Q: What does r2SCAN+rVV10 give for Ce1 S4 Si1 Tl1 (P-1, #2)?
A: The calculated energy gap is 0.98 eV.

Q: What does HSE give for Br5 Cs1 Pu2 (Immm, #71)?
A: The calculated energy gap is 1.10 eV.

Q: What does HSE give for the (0 1 0) surface plane of Cd3 S1 Se1 Te1 (Cc, #9) (7.5 Å thin film)?
A: The calculated energy gap is 2.20 eV.

Task: estimate the v2-sregTM result for Ge2 Pb1 (P-3m1, #164) (fixed SnGe2 cell).
Answer: calculated energy gap 0.00 eV

Task: estimate the r²SCAN result for Mo2 Pt1 Rh1 (Cmmm, #65) (+2.25% [100]/[010] shear strain).
Answer: calculated energy gap 0.00 eV

Q: What does HSE give for Ba1 Ca3 O4 (Pm-3m, #221) (fixed SrCa3O4 cell)?
A: The calculated energy gap is 3.49 eV.

Q: What does r²SCAN give for tetragonal β-bismuth oxide?
A: The calculated energy gap is 2.07 eV.
In experiments on it, the band gap is 2.58 eV (β, tetragonal).

Q: What does r²SCAN give for In8 Mg4 Pd3 (P-4m2, #115)?
A: The calculated energy gap is 0.00 eV.

Q: What does HSE give for Cu1 Ga1 Hg2 Se4 (I-4, #82) (+1.5% [110]/[001] shear strain)?
A: The calculated energy gap is 0.44 eV.

Q: What does OFR2 give for Ge3Si2C (P3m1) (+2% biaxial strain in the (10-10) plane)?
A: The calculated energy gap is 0.00 eV.

Q: What does HSE give for Al3 Cu2 (I4/mmm, #139)?
A: The calculated energy gap is 0.00 eV.

Task: estimate the HSE result for titanium(IV) nitride (Ti3N4) (R-3m, #166).
Answer: calculated energy gap 0.63 eV
Measurements on Ti3N4 (phase not stated) find an optical gap of 0.93 eV.

Q: What does HSE give for Co2IrAl3 (P4/mmm)?
A: The calculated energy gap is 0.00 eV.

Task: estimate the HSE result for sodium telluride (Na2Te) (P4/nmm, #129).
Answer: calculated energy gap 2.36 eV

Q: What does r2SCAN+U+rVV10 give for cesium tetrachloromanganate(II) (Cs2MnCl4) (P21/m, #11)?
A: The calculated energy gap is 4.60 eV.

Task: estimate the HSE result for Al2 Pd1 (Fm-3m, #225) (at 16 GPa).
Answer: calculated energy gap 0.00 eV

Q: What does M11 give for Be2 Cd1 Pb1 Se6 Sn2 (Pm, #6)?
A: The calculated energy gap is 4.49 eV.

Task: estimate the HSE result for a (100)-oriented film of Rh2 Zr1 (about 11 Å thick, with platinum in place of the outermost rhodium).
Answer: calculated energy gap 0.00 eV

Task: estimate the r²SCAN result for In3 Ni1 Rh2 Sc3 (P-62m, #189).
Answer: calculated energy gap 0.00 eV

Task: estimate the r²SCAN result for C2 S1 Sn1 Y4 (P-6m2, #187).
Answer: calculated energy gap 0.00 eV

Q: What does HSE give for Au1 Nd2 O1 P2 (C2/m, #12) (remark: 4f levels left out)?
A: The calculated energy gap is 0.00 eV.

Task: estimate the HSE12 result for Hg1 Te3 Zn2 (I-4m2, #119).
Answer: calculated energy gap 1.52 eV

Q: What does HSE give for F6 K1 Rb2 Y1 (P21/c, #14)?
A: The calculated energy gap is 8.64 eV.

Task: estimate the HSE result for YRhBi2 (P4/nmm).
Answer: calculated energy gap 0.00 eV